With r²SCAN+U, we obtain for F4MgV [Cmmm, orthorhombic] (evaluated at temperature T = 600 K) a phononic part of the thermal conductivity of 7.4 W/(m·K), a lattice thermal conductivity κ_pure of isotopically pure material of 7.4 W/(m·K), a lattice thermal conductivity including grain-boundary scattering (100 nm grains) of 6.5 W/(m·K), a lattice contribution to the thermal diffusivity of 2.2 mm²/s, a volumetric heat capacity at constant volume of 3.37 MJ/(m³ K) and a heat-capacity-weighted relative anharmonic linewidth (% of phonon frequency) of 3.4.

With r2SCAN meta-GGA, we obtain for SnGeO4 [Cmmm] (at 300 K) a phononic part of the thermal conductivity of 33 W/(m·K), a lattice thermal conductivity κ_pure of isotopically pure material of 35 W/(m·K), a lattice thermal conductivity including grain-boundary scattering (100 nm grains) of 18 W/(m·K), a lattice contribution to the thermal diffusivity of 12 mm²/s, a volumetric heat capacity at constant volume of 2.78 MJ/(m³ K) and a heat-capacity-weighted relative anharmonic linewidth (% of phonon frequency) of 1.1.

With r2SCAN meta-GGA, we obtain for B2Ge2O5 [P1, triclinic] (evaluated at temperature T = 300 K) a phononic part of the thermal conductivity of 2.7 W/(m·K), a lattice thermal conductivity κ_pure of isotopically pure material of 2.7 W/(m·K), a lattice thermal conductivity including grain-boundary scattering (100 nm grains) of 1.8 W/(m·K), a lattice contribution to the thermal diffusivity of 1.3 mm²/s, a volumetric heat capacity at constant volume of 2.12 MJ/(m³ K) and a heat-capacity-weighted relative anharmonic linewidth (% of phonon frequency) of 2.3.

With r²SCAN+rVV10, we obtain for Ba4SnP4 [P42/nmc] (at 600 K) a κ_lat (a axis) of 0.90 W/(m·K), a lattice thermal conductivity along [010] of 0.90 W/(m·K) and a lattice thermal conductivity along the c axis of 0.85 W/(m·K).

Calculations on NdAl3(BO3)4 [C2/c] (at 600 K) with r2SCAN meta-GGA yield a κ_lat (a axis) of 4.3 W/(m·K), a lattice thermal conductivity along [010] of 5.2 W/(m·K) and a lattice thermal conductivity along the c axis of 3.1 W/(m·K).

With r2SCAN meta-GGA, we obtain for CrMg2N4Sr [Pmn21, orthorhombic] (evaluated at temperature T = 300 K) a phononic part of the thermal conductivity of 7.0 W/(m·K), a lattice thermal conductivity κ_pure of isotopically pure material of 7.1 W/(m·K), a lattice thermal conductivity including grain-boundary scattering (100 nm grains) of 4.2 W/(m·K), a lattice contribution to the thermal diffusivity of 3.2 mm²/s, a volumetric heat capacity at constant volume of 2.21 MJ/(m³ K) and a heat-capacity-weighted relative anharmonic linewidth (% of phonon frequency) of 1.5.

With r²SCAN+rVV10, we obtain for Ba3AlS4Cl [Pnma] (at 300 K) a κ_lat (a axis) of 0.81 W/(m·K), a lattice thermal conductivity along [010] of 0.92 W/(m·K) and a lattice thermal conductivity along the c axis of 0.83 W/(m·K).

With r2SCAN meta-GGA, we obtain for α-Fe (evaluated at temperature T = 600 K) (remark: metallic, and in good metals electrons carry most of the heat; by PBEsol, their part is 120 W/(m K) at 300 K; the lattice part leaves out scattering by electrons, so may be too high) a phononic part of the thermal conductivity of 47 W/(m·K), a lattice thermal conductivity κ_pure of isotopically pure material of 48 W/(m·K), a lattice thermal conductivity including grain-boundary scattering (100 nm grains) of 37 W/(m·K), a lattice contribution to the thermal diffusivity of 14 mm²/s, a volumetric heat capacity at constant volume of 3.44 MJ/(m³ K) and a heat-capacity-weighted relative anharmonic linewidth (% of phonon frequency) of 0.64.

Calculations on Ag4GeP10 [R3m] (at 600 K) with r2SCAN meta-GGA (remark: metallic, and in good metals electrons carry most of the heat; the lattice part leaves out scattering by electrons, so may be too high) yield a κ_lat (a axis) of 0.97 W/(m·K), a lattice thermal conductivity along [010] of 0.97 W/(m·K) and a lattice thermal conductivity along the c axis of 1.0 W/(m·K).

Calculations on CrGeO6Rh [P42nm, tetragonal] (evaluated at temperature T = 300 K) with r²SCAN+U yield a κ_lat (a axis) of 32 W/(m·K), a lattice thermal conductivity along [010] of 32 W/(m·K) and a lattice thermal conductivity along the c axis of 40 W/(m·K).

With r2SCAN meta-GGA, we obtain for GeNa2S3 [P21/c, monoclinic] (evaluated at temperature T = 300 K) a κ_lat (a axis) of 1.0 W/(m·K), a lattice thermal conductivity along [010] of 0.78 W/(m·K) and a lattice thermal conductivity along the c axis of 1.2 W/(m·K).

With r2SCAN meta-GGA, we obtain for Be2PN3 [Cmc21] (at 600 K) a κ_lat (a axis) of 35 W/(m·K), a lattice thermal conductivity along [010] of 40 W/(m·K) and a lattice thermal conductivity along the c axis of 50 W/(m·K).